First-principles data

We ran AM05 on thorium dodecaboride (Fm-3m) and found that its unit cell volume (Z = 4) is 431.4 Å³.
When alpha-manganese sulfide is calculated with vdW-DF2, the unit cell volume is 148.2 Å³ and the number of formula units Z is 4.
We ran DFT-r2SCAN on BiPdSbO6 (P312) and found that its unit cell volume (9 atoms) is 118.7 Å³.
We ran DFT-r2SCAN on SrGa2H2 (P-3m1) and found that its unit cell volume (5 atoms) is 78.30 Å³ and its volume per atom is 15.66 Å³.
When MgAg2SnSe4 (I-42m) is calculated with SevenNet-l3i5 (machine-learned potential), the unit cell volume (Z = 2) is 454.6 Å³.
We ran r2SCAN+rVV10 on NpH2Br6 (Pnnm) and found that its unit cell volume is 504.0 Å³, its number of formula units Z is 2 and its volume per atom is 28.00 Å³.
When Sn2SiGeO8 (I-4m2) is calculated with rVV10, the unit cell volume is 277.6 Å³, the number of atoms in the cell is 24 and the volume per atom is 11.57 Å³.
We ran DFT-r2SCAN on SrCa14La (P4/mmm) and found that its unit cell volume (Z = 1) is 701.1 Å³ and its volume per atom is 43.82 Å³.
We ran r2SCAN+rVV10 on Mg3Sb2As4 (C2/m) and found that its unit cell volume is 482.6 Å³ and its number of atoms in the cell is 18.
When nitronium nitrate (dinitrogen pentoxide) (P6_3/mmc) is calculated with r2SCAN+rVV10, the unit cell volume (Z = 2) is 158.3 Å³.
When NiAgCu2 (I-4m2) is calculated with EAM (force field), the unit cell volume is 106.5 Å³, the number of formula units Z is 2 and the volume per atom is 13.32 Å³.
We ran DFT-r2SCAN on Mg5Pd2Ga5 (C2/m) and found that its unit cell volume (24 atoms) is 431.5 Å³.
When K3TaSe4 (Pnma) is calculated with r2SCAN+rVV10, the unit cell volume is 1020 Å³, the number of formula units Z is 4 and the volume per atom is 31.88 Å³.
We ran LDA+SOC on elpasolite K2NaInF6 and found that its unit cell volume is 584.5 Å³, its number of atoms in the cell is 40 and its volume per atom is 14.61 Å³.
When ZrMoSn2S8 (C2/m) is calculated with DFT-r2SCAN, the unit cell volume (Z = 2) is 558.4 Å³.
We ran LAK on Nd10OSe14 (I4_1/acd) and found that its unit cell volume is 5372 Å³ and its number of atoms in the cell is 200.
We ran r2SCAN+rVV10 on Fr2P2S6 (Immm) and found that its unit cell volume is 620.2 Å³, its number of formula units Z is 2 and its volume per atom is 31.01 Å³.
We ran MACE-MPA-0 (machine-learned potential) on scandium aluminate (R3c) and found that its unit cell volume (hexagonal axes, 30 atoms) is 300.6 Å³.
When BaMgZnGa2 (I-4m2) is calculated with DFT-PBEsol, the unit cell volume is 230.0 Å³ and the number of atoms in the cell is 10.
We ran DFT-r2SCAN on YSc2AgN (P4/mmm) and found that its unit cell volume (5 atoms) is 94.05 Å³.
When Co3Rh (P-6m2) is calculated with DFT-r2SCAN, the unit cell volume (4 atoms) is 46.76 Å³.
We ran r2SCAN+SOC on PbHg7SSe7 (P3m1) and found that its unit cell volume is 478.8 Å³, its number of atoms in the cell is 16 and its volume per atom is 29.92 Å³.
We ran SevenNet-0 (machine-learned potential) on antiperovskite Ni3MgC and found that its unit cell volume is 55.36 Å³ and its number of formula units Z is 1.
When TlPaO4 (R-3m) is calculated with DFT-r2SCAN, the unit cell volume (hexagonal axes) is 239.4 Å³ and the number of formula units Z is 3.
We ran DFT-r2SCAN on Cu3InO3 (P2/c) and found that its unit cell volume (Z = 10) is 908.6 Å³.
We ran r2SCAN+rVV10 on Rb3Ag3Sn14Sb6 (Pm-3) and found that its unit cell volume (Z = 2) is 1785 Å³ and its volume per atom is 34.32 Å³.
When Mn2Co3RuSn2 (Fmmm) is calculated with MACE-MPA-0 (machine-learned potential), the unit cell volume (Z = 4) is 450.0 Å³.
When UPtAs (P-3m1) is calculated with DFT-r2SCAN, the unit cell volume is 126.5 Å³ and the number of formula units Z is 2.
When BeZnO2 (Pmn21) is calculated with optB88-vdW, the unit cell volume (Z = 2) is 74.99 Å³ and the volume per atom is 9.374 Å³.
We ran revPBE on Sn3Ge2Pb (P3m1) and found that its unit cell volume (Z = 1) is 207.2 Å³.
When ZrCoGe (Cmc21) is calculated with PET-OMat-S (machine-learned potential), the unit cell volume (12 atoms) is 191.7 Å³.
We ran vdW-DF-cx on zinc germanium nitride (P3m1) and found that its unit cell volume (Z = 1) is 47.33 Å³.